With HSE06 + SOC, we obtain for negative charge carriers (e⁻) in Au2CaF12 [No. 5] (remark: The electrons are so heavy that they may hop rather than move in bands, which the calculation assumes) a Seebeck coefficient at 300 K (doping 1e+18 per cm³) of -730 μV/K, a Seebeck coefficient at 300 K (doping 1e+19 per cm³) of -532 μV/K, a Seebeck coefficient at 300 K (doping 1e+20 per cm³) of -335 μV/K and a Seebeck coefficient at 300 K (doping 1e+21 per cm³) of -147 μV/K.
Calculations on holes in GaZn2AgSe4 [No. 6] with r2SCAN + SOC (remark: The undoped crystal's own electrons and holes change the coefficient by 10 μV/K or more up to 10¹⁹ per cm³ at 300 K, up to 10²⁰ at 600 K and up to 10²⁰ at 900 K, and the second set's often at heavier doping and lower temperature too. Those values, of which some even have their sign reversed, hang on the gap, and on giving electrons and holes the same relaxation time. r2SCAN usually makes a gap too narrow. HSE06 gives these bands a gap of 0.53 eV) yield a Seebeck coefficient at 300 K (doping 1e+18 per cm³) of -18 μV/K, a Seebeck coefficient at 300 K (doping 1e+19 per cm³) of 182 μV/K, a Seebeck coefficient at 300 K (doping 1e+20 per cm³) of 110 μV/K and a Seebeck coefficient at 300 K (doping 1e+21 per cm³) of 32 μV/K.
Calculations on negative charge carriers (e⁻) in SnCa4S5 [No. 79] with HSE06 + SOC yield a Seebeck coefficient at 300 K (doping 1e+18 per cm³) of -548 μV/K, a Seebeck coefficient at 300 K (doping 1e+19 per cm³) of -356 μV/K, a Seebeck coefficient at 300 K (doping 1e+20 per cm³) of -204 μV/K and a Seebeck coefficient at 300 K (doping 1e+21 per cm³) of -62 μV/K.
With r2SCAN + SOC, we obtain for holes in cubic BaTiO3 [Pm-3m] a Seebeck coefficient at 300 K (doping 1e+18 per cm³) of 746 μV/K, a Seebeck coefficient at 300 K (doping 1e+19 per cm³) of 548 μV/K, a Seebeck coefficient at 300 K (doping 1e+20 per cm³) of 351 μV/K and a Seebeck coefficient at 300 K (doping 1e+21 per cm³) of 167 μV/K.
Calculations on electrons in Mg4Nb2O9 [P-3c1] with r2SCAN + SOC yield a Seebeck coefficient at 300 K (doping 1e+18 per cm³) of -556 μV/K.
With r2SCAN + SOC, we obtain for holes in AlSr2O3F [No. 129] a Seebeck coefficient at 300 K (doping 1e+18 per cm³) of 596 μV/K, a Seebeck coefficient at 300 K (doping 1e+19 per cm³) of 397 μV/K, a Seebeck coefficient at 300 K (doping 1e+20 per cm³) of 200 μV/K and a Seebeck coefficient at 300 K (doping 1e+21 per cm³) of 39 μV/K.
With r2SCAN + SOC, we obtain for holes in SrTeSe2 [Pm] (remark: The undoped crystal's own electrons and holes change the coefficient by 10 μV/K or more up to 10¹⁸ per cm³ at 600 K and up to 10¹⁹ at 900 K, and the second set's often at heavier doping and lower temperature too. Those values, of which some even have their sign reversed, hang on the gap, and on giving electrons and holes the same relaxation time. r2SCAN usually makes a gap too narrow. HSE06 gives these bands a gap of 0.78 eV) a Seebeck coefficient at 300 K (doping 1e+18 per cm³) of 433 μV/K, a Seebeck coefficient at 300 K (doping 1e+19 per cm³) of 242 μV/K, a Seebeck coefficient at 300 K (doping 1e+20 per cm³) of 102 μV/K and a Seebeck coefficient at 300 K (doping 1e+21 per cm³) of 41 μV/K.
Calculations on electrons in InS [I4/mmm] with HSE06 + SOC yield a Seebeck coefficient at 300 K (doping 1e+18 per cm³) of -467 μV/K, a Seebeck coefficient at 300 K (doping 1e+19 per cm³) of -273 μV/K, a Seebeck coefficient at 300 K (doping 1e+20 per cm³) of -107 μV/K and a Seebeck coefficient at 300 K (doping 1e+21 per cm³) of -26 μV/K.
Calculations on negative charge carriers (e⁻) in C12H8FeN10 [No. 12] with r2SCAN + SOC (remark: The undoped crystal's own electrons and holes change the coefficient by 10 μV/K or more up to 10¹⁸ per cm³ at 900 K, and the second set's often at heavier doping and lower temperature too. Those values hang on the gap, and on giving electrons and holes the same relaxation time. r2SCAN usually makes a gap too narrow. HSE06 gives these bands a gap of 2.90 eV; The electrons are so heavy that they may hop rather than move in bands, which the calculation assumes) yield a Seebeck coefficient at 300 K (doping 1e+18 per cm³) of -706 μV/K, a Seebeck coefficient at 300 K (doping 1e+19 per cm³) of -507 μV/K, a Seebeck coefficient at 300 K (doping 1e+20 per cm³) of -310 μV/K and a Seebeck coefficient at 300 K (doping 1e+21 per cm³) of -117 μV/K.
With r2SCAN + SOC, we obtain for holes in RhZrP [No. 62] (remark: The undoped crystal's own electrons and holes change the coefficient by 10 μV/K or more up to 10²¹ per cm³ at 300 K, up to 10²¹ at 600 K and up to 10²¹ at 900 K, and the second set's often at heavier doping and lower temperature too. Those values, of which some even have their sign reversed, hang on the overlap, and on giving electrons and holes the same relaxation time. r2SCAN can close a real gap. HSE06 gives these bands no gap) a Seebeck coefficient at 300 K (doping 1e+18 per cm³) of 23 μV/K, a Seebeck coefficient at 300 K (doping 1e+19 per cm³) of 26 μV/K, a Seebeck coefficient at 300 K (doping 1e+20 per cm³) of 48 μV/K and a Seebeck coefficient at 300 K (doping 1e+21 per cm³) of 57 μV/K.
With r2SCAN + SOC, we obtain for negative charge carriers (e⁻) in pyrochlore Sn2Lu2O7 a Seebeck coefficient at 300 K (doping 1e+18 per cm³) of -353 μV/K, a Seebeck coefficient at 300 K (doping 1e+19 per cm³) of -168 μV/K and a Seebeck coefficient at 300 K (doping 1e+20 per cm³) of -48 μV/K.
With HSE06 + SOC, we obtain for negative charge carriers (e⁻) in Mg7Ba6H26 [No. 71] a Seebeck coefficient at 300 K (doping 1e+18 per cm³) of -560 μV/K, a Seebeck coefficient at 300 K (doping 1e+19 per cm³) of -362 μV/K, a Seebeck coefficient at 300 K (doping 1e+20 per cm³) of -169 μV/K and a Seebeck coefficient at 300 K (doping 1e+21 per cm³) of -15 μV/K.
Calculations on negative charge carriers (e⁻) in β-InSe with r2SCAN + SOC yield a Seebeck coefficient at 300 K (doping 1e+18 per cm³) of -231 μV/K and a Seebeck coefficient at 300 K (doping 1e+19 per cm³) of -81 μV/K.
Calculations on holes in Bi2BaO4 [No. 12] with r2SCAN + SOC yield a Seebeck coefficient at 300 K (doping 1e+18 per cm³) of 676 μV/K, a Seebeck coefficient at 300 K (doping 1e+19 per cm³) of 478 μV/K, a Seebeck coefficient at 300 K (doping 1e+20 per cm³) of 286 μV/K and a Seebeck coefficient at 300 K (doping 1e+21 per cm³) of 119 μV/K.
Calculations on negative charge carriers (e⁻) in Zn3O9S2 [No. 11] with r2SCAN + SOC yield a Seebeck coefficient at 300 K (doping 1e+18 per cm³) of -393 μV/K, a Seebeck coefficient at 300 K (doping 1e+19 per cm³) of -203 μV/K and a Seebeck coefficient at 300 K (doping 1e+20 per cm³) of -63 μV/K.
Calculations on negative charge carriers (e⁻) in GaMgAgTe3 [No. 8] with HSE06 + SOC yield a Seebeck coefficient at 300 K (doping 1e+18 per cm³) of -334 μV/K, a Seebeck coefficient at 300 K (doping 1e+19 per cm³) of -187 μV/K, a Seebeck coefficient at 300 K (doping 1e+20 per cm³) of -80 μV/K and a Seebeck coefficient at 300 K (doping 1e+21 per cm³) of -22 μV/K.
With r2SCAN + SOC, we obtain for holes in ε-HfH2 [No. 139] (remark: The undoped crystal's own electrons and holes change the coefficient by 10 μV/K or more up to 10²¹ per cm³ at 300 K, up to 10²¹ at 600 K and up to 10²¹ at 900 K, and the second set's often at heavier doping and lower temperature too. Those values, of which some even have their sign reversed, hang on the overlap, and on giving electrons and holes the same relaxation time. r2SCAN can close a real gap. HSE06 gives these bands no gap) a Seebeck coefficient at 300 K (doping 1e+18 per cm³) of -5 μV/K, a Seebeck coefficient at 300 K (doping 1e+19 per cm³) of -5 μV/K, a Seebeck coefficient at 300 K (doping 1e+20 per cm³) of -5 μV/K and a Seebeck coefficient at 300 K (doping 1e+21 per cm³) of -4 μV/K.
Calculations on holes in monoclinic Cu2GeS3 with HSE06 + SOC yield a Seebeck coefficient at 300 K (doping 1e+18 per cm³) of 526 μV/K, a Seebeck coefficient at 300 K (doping 1e+19 per cm³) of 331 μV/K, a Seebeck coefficient at 300 K (doping 1e+20 per cm³) of 159 μV/K and a Seebeck coefficient at 300 K (doping 1e+21 per cm³) of 64 μV/K.
Calculations on holes in CdSbS2Br [No. 12] with HSE06 + SOC yield a Seebeck coefficient at 300 K (doping 1e+18 per cm³) of 616 μV/K, a Seebeck coefficient at 300 K (doping 1e+19 per cm³) of 419 μV/K, a Seebeck coefficient at 300 K (doping 1e+20 per cm³) of 231 μV/K and a Seebeck coefficient at 300 K (doping 1e+21 per cm³) of 72 μV/K.
With HSE06 + SOC, we obtain for holes in Bi2Ge2O7 [No. 12] a Seebeck coefficient at 300 K (doping 1e+18 per cm³) of 580 μV/K, a Seebeck coefficient at 300 K (doping 1e+19 per cm³) of 382 μV/K, a Seebeck coefficient at 300 K (doping 1e+20 per cm³) of 190 μV/K and a Seebeck coefficient at 300 K (doping 1e+21 per cm³) of 57 μV/K.
With HSE06 + SOC, we obtain for holes in SrO2 [No. 15] a Seebeck coefficient at 300 K (doping 1e+18 per cm³) of 767 μV/K, a Seebeck coefficient at 300 K (doping 1e+19 per cm³) of 569 μV/K, a Seebeck coefficient at 300 K (doping 1e+20 per cm³) of 372 μV/K and a Seebeck coefficient at 300 K (doping 1e+21 per cm³) of 184 μV/K.
With r2SCAN + SOC, we obtain for electrons in BaZr4(PO4)6 [R-3] (remark: The electrons are so heavy that they may hop rather than move in bands, which the calculation assumes) a Seebeck coefficient at 300 K (doping 1e+18 per cm³) of -683 μV/K, a Seebeck coefficient at 300 K (doping 1e+19 per cm³) of -485 μV/K and a Seebeck coefficient at 300 K (doping 1e+20 per cm³) of -288 μV/K.
With HSE06 + SOC, we obtain for holes in InSbTe3 [No. 11] a Seebeck coefficient at 300 K (doping 1e+18 per cm³) of -6 μV/K, a Seebeck coefficient at 300 K (doping 1e+19 per cm³) of 0 μV/K, a Seebeck coefficient at 300 K (doping 1e+20 per cm³) of 42 μV/K and a Seebeck coefficient at 300 K (doping 1e+21 per cm³) of 43 μV/K.
With HSE06 + SOC, we obtain for holes in GeSbTe3 [No. 148] a Seebeck coefficient at 300 K (doping 1e+18 per cm³) of 462 μV/K, a Seebeck coefficient at 300 K (doping 1e+19 per cm³) of 280 μV/K, a Seebeck coefficient at 300 K (doping 1e+20 per cm³) of 125 μV/K and a Seebeck coefficient at 300 K (doping 1e+21 per cm³) of 26 μV/K.